DFT results

Task: estimate the r2SCAN+rVV10 result for C28H28N2Ni2O14 [P-1].
Answer: electron occupation of the 2p subshell per nitrogen atom 3.6, DOS-weighted average of E − E_VBM over occupied N 2p states -5.08 eV, electron occupation of the 1s subshell per hydrogen atom 0.6, DOS-weighted average of E − E_VBM over occupied H 1s states -6.35 eV, electron occupation of the 3d subshell per nickel atom 8.2 and DOS-weighted average of E − E_VBM over occupied Ni 3d states -1.14 eV

Q: What does r2SCAN+rVV10 give for CsAsS2 [C2/c]?
A: The electron occupation of the 5p subshell per cesium atom is 6.0, the DOS-weighted average of E − E_VBM over occupied Cs 5p states is -7.95 eV, the electron occupation of the 4s subshell per arsenic atom is 1.8, the DOS-weighted average of E − E_VBM over occupied As 4s states is -10.11 eV, the electron occupation of the 4p subshell per arsenic atom is 2.8 and the electron occupation of the 3p subshell per sulfur atom is 4.7.

Q: What does DFT-r2SCAN give for Ru2Y4Zn [R-3m]?
A: The electron occupation of the 4d subshell per yttrium atom is 2.1, the barycentre of the filled part of the Y 4d band referenced to the Fermi energy is -1.77 eV, the electron occupation of the 4d subshell per ruthenium atom is 7.6, the barycentre of the filled part of the Ru 4d band referenced to the Fermi energy is -1.73 eV, the electron occupation of the 3d subshell per zinc atom is 9.9 and the barycentre of the filled part of the Zn 3d band referenced to the Fermi energy is -7.46 eV.

Task: estimate the DFT-r2SCAN result for Co2Mg3Ti [Fd-3m].
Answer: electron occupation of the 3d subshell per titanium atom 3.2, barycentre of the filled part of the Ti 3d band referenced to the Fermi energy -1.72 eV, electron occupation of the 3d subshell per cobalt atom 8.0 and barycentre of the filled part of the Co 3d band referenced to the Fermi energy -1.79 eV

Task: estimate the DFT-r2SCAN result for BCo2Zn2 [P4/mbm].
Answer: electron occupation of the 3d subshell per cobalt atom 8.0, barycentre of the filled part of the Co 3d band referenced to the Fermi energy -2.17 eV, electron occupation of the 3d subshell per zinc atom 10, barycentre of the filled part of the Zn 3d band referenced to the Fermi energy -7.46 eV, electron occupation of the 2p subshell per boron atom 2.9 and barycentre of the filled part of the B 2p band referenced to the Fermi energy -3.96 eV

Q: What does DFT-r2SCAN give for B2Na2O5Zn [C2/c]?
A: The electron occupation of the 3d subshell per zinc atom is 9.9, the DOS-weighted average of E − E_VBM over occupied Zn 3d states is -4.00 eV, the electron occupation of the 2p subshell per boron atom is 1.1, the DOS-weighted average of E − E_VBM over occupied B 2p states is -4.50 eV, the electron occupation of the 2p subshell per oxygen atom is 5.1 and the DOS-weighted average of E − E_VBM over occupied O 2p states is -2.80 eV.

Task: estimate the DFT-r2SCAN result for Al3GeTi12 [Pmmm].
Answer: electron occupation of the 4p subshell per germanium atom 3.4 and barycentre of the filled part of the Ge 4p band referenced to the Fermi energy -3.24 eV

Q: What does DFT-r2SCAN give for AgLaPdSr [Amm2]?
A: The electron occupation of the 4d subshell per silver atom is 9.8 and the barycentre of the filled part of the Ag 4d band referenced to the Fermi energy is -5.27 eV.

Task: estimate the r2SCAN+rVV10 result for As4GeSr3 [Pnma].
Answer: electron occupation of the 4s subshell per germanium atom 1.3, DOS-weighted average of E − E_VBM over occupied Ge 4s states -9.37 eV, electron occupation of the 4p subshell per germanium atom 2.5, electron occupation of the 4s subshell per arsenic atom 1.7, DOS-weighted average of E − E_VBM over occupied As 4s states -10.13 eV and electron occupation of the 4p subshell per arsenic atom 4.2

Q: What does r2SCAN+rVV10 give for CsF4KSn [I4mm]?
A: The electron occupation of the 5p subshell per tin atom is 1.0, the DOS-weighted average of E − E_VBM over occupied Sn 5p states is -3.45 eV, the electron occupation of the 2p subshell per fluorine atom is 5.7 and the DOS-weighted average of E − E_VBM over occupied F 2p states is -3.55 eV.

Task: estimate the r2SCAN+rVV10 result for BeCl3Rb [Cmc21].
Answer: electron occupation of the 4p subshell per rubidium atom 6.0, DOS-weighted average of E − E_VBM over occupied Rb 4p states -8.48 eV, electron occupation of the 3p subshell per chlorine atom 5.5 and DOS-weighted average of E − E_VBM over occupied Cl 3p states -1.41 eV

Q: What does DFT-r2SCAN give for Mo2Ni3Si [Amm2]?
A: The electron occupation of the 4d subshell per molybdenum atom is 5.4, the barycentre of the filled part of the Mo 4d band referenced to the Fermi energy is -2.67 eV, the electron occupation of the 3d subshell per nickel atom is 8.8, the barycentre of the filled part of the Ni 3d band referenced to the Fermi energy is -2.47 eV, the electron occupation of the 3p subshell per silicon atom is 2.9 and the barycentre of the filled part of the Si 3p band referenced to the Fermi energy is -5.27 eV.

Q: What does DFT-r2SCAN give for B6Ce2Ni21 [Fm-3m]?
A: The electron occupation of the 2p subshell per boron atom is 2.8 and the barycentre of the filled part of the B 2p band referenced to the Fermi energy is -4.73 eV.

Q: What does DFT-r2SCAN give for La4RuCu3 [P4/mmm]?
A: The electron occupation of the 5d subshell per lanthanum atom is 2.3, the barycentre of the filled part of the La 5d band referenced to the Fermi energy is -2.02 eV, the electron occupation of the 4f subshell per lanthanum atom is 0.2, the barycentre of the filled part of the La 4f band referenced to the Fermi energy is -1.55 eV, the electron occupation of the 4d subshell per ruthenium atom is 7.4 and the barycentre of the filled part of the Ru 4d band referenced to the Fermi energy is -1.80 eV.

Q: What does DFT-r2SCAN give for Cu7Ga3Y2 [P2/m]?
A: The electron occupation of the 4d subshell per yttrium atom is 2.2, the barycentre of the filled part of the Y 4d band referenced to the Fermi energy is -2.46 eV, the electron occupation of the 3d subshell per copper atom is 9.7, the barycentre of the filled part of the Cu 3d band referenced to the Fermi energy is -3.30 eV, the electron occupation of the 4s subshell per gallium atom is 1.2 and the barycentre of the filled part of the Ga 4s band referenced to the Fermi energy is -7.07 eV.

Q: What does r2SCAN+U give for CsCuRu2O8 [R-3]?
A: The electron occupation of the 5p subshell per cesium atom is 6.0, the barycentre of the filled part of the Cs 5p band referenced to the Fermi energy is -7.97 eV, the electron occupation of the 3d subshell per copper atom is 9.3, the barycentre of the filled part of the Cu 3d band referenced to the Fermi energy is -3.15 eV, the electron occupation of the 4d subshell per ruthenium atom is 5.3 and the barycentre of the filled part of the Ru 4d band referenced to the Fermi energy is -6.52 eV.

Q: What does DFT-r2SCAN give for CaGeLi2Se4 [I-42m]?
A: The electron occupation of the 4s subshell per germanium atom is 1.3, the DOS-weighted average of E − E_VBM over occupied Ge 4s states is -9.51 eV, the electron occupation of the 4p subshell per germanium atom is 2.3, the electron occupation of the 4p subshell per selenium atom is 4.9 and the DOS-weighted average of E − E_VBM over occupied Se 4p states is -2.12 eV.

Q: What does DFT-r2SCAN give for Mo2NaO8Tl3 [P-3m1]?
A: The electron occupation of the 6s subshell per thallium atom is 1.9, the DOS-weighted average of E − E_VBM over occupied Tl 6s states is -2.70 eV, the electron occupation of the 6p subshell per thallium atom is 0.5, the DOS-weighted average of E − E_VBM over occupied Tl 6p states is -2.98 eV, the electron occupation of the 4d subshell per molybdenum atom is 3.5 and the DOS-weighted average of E − E_VBM over occupied Mo 4d states is -4.08 eV.

Task: estimate the r2SCAN+rVV10 result for Cd7MgTe8 [F-43m].
Answer: electron occupation of the 4d subshell per cadmium atom 10, DOS-weighted average of E − E_VBM over occupied Cd 4d states -8.23 eV, electron occupation of the 5s subshell per tellurium atom 1.9, DOS-weighted average of E − E_VBM over occupied Te 5s states -10.69 eV, electron occupation of the 5p subshell per tellurium atom 5.1 and DOS-weighted average of E − E_VBM over occupied Te 5p states -1.92 eV

Task: estimate the DFT-r2SCAN result for Ni5VZn4 [P4/mmm].
Answer: electron occupation of the 3d subshell per vanadium atom 4.0, barycentre of the filled part of the V 3d band referenced to the Fermi energy -2.00 eV, electron occupation of the 3d subshell per nickel atom 9.0, barycentre of the filled part of the Ni 3d band referenced to the Fermi energy -1.91 eV, electron occupation of the 3d subshell per zinc atom 10 and barycentre of the filled part of the Zn 3d band referenced to the Fermi energy -7.47 eV

Q: What does r2SCAN+rVV10 give for Ba5Bi2Rh [Pbam]?
A: The electron occupation of the 5p subshell per barium atom is 6.0, the barycentre of the filled part of the Ba 5p band referenced to the Fermi energy is -14.22 eV, the electron occupation of the 4d subshell per rhodium atom is 9.1, the barycentre of the filled part of the Rh 4d band referenced to the Fermi energy is -1.88 eV, the electron occupation of the 6s subshell per bismuth atom is 1.8 and the barycentre of the filled part of the Bi 6s band referenced to the Fermi energy is -10.28 eV.

Q: What does r2SCAN+rVV10 give for Ba2Pd4Bi3Sb [P-4m2]?
A: The electron occupation of the 5p subshell per barium atom is 6.0, the barycentre of the filled part of the Ba 5p band referenced to the Fermi energy is -13.62 eV, the electron occupation of the 4d subshell per palladium atom is 9.4, the barycentre of the filled part of the Pd 4d band referenced to the Fermi energy is -3.01 eV, the electron occupation of the 6s subshell per bismuth atom is 1.8 and the barycentre of the filled part of the Bi 6s band referenced to the Fermi energy is -11.16 eV.

Q: What does r2SCAN+rVV10 give for YAsTe [Pnma]?
A: The electron occupation of the 4d subshell per yttrium atom is 2.0, the electron occupation of the 4s subshell per arsenic atom is 1.7, the DOS-weighted average of E − E_VBM over occupied As 4s states is -10.76 eV, the electron occupation of the 4p subshell per arsenic atom is 3.4, the DOS-weighted average of E − E_VBM over occupied As 4p states is -3.10 eV and the electron occupation of the 5s subshell per tellurium atom is 1.7.

Q: What does DFT-r2SCAN give for MgIrNbO6 [P42nm]?
A: The electron occupation of the 5d subshell per iridium atom is 6.3, the DOS-weighted average of E − E_VBM over occupied Ir 5d states is -4.24 eV, the electron occupation of the 4d subshell per niobium atom is 2.5, the DOS-weighted average of E − E_VBM over occupied Nb 4d states is -4.84 eV, the electron occupation of the 2p subshell per oxygen atom is 4.9 and the DOS-weighted average of E − E_VBM over occupied O 2p states is -3.73 eV.